We ran PBEsol on tetragonal EuCuGe3 (I4mm, tetragonal) and found that its volume of the conventional unit cell (Z = 2) is 187.7 Å³.
When wurtzite GaP (P63mc) is calculated with PBEsol, the unit-cell volume is 82.45 Å³ and the number of formula units Z is 2.
When orthorhombic HfSeH2 (Pmn21, orthorhombic) is calculated with HSE06, the cell volume (Z = 2) is 93.97 Å³.
We ran r2SCAN on monoclinic titanium(IV) carbonate (P21/c, monoclinic) and found that its cell volume V (Z = 2) is 209.2 Å³.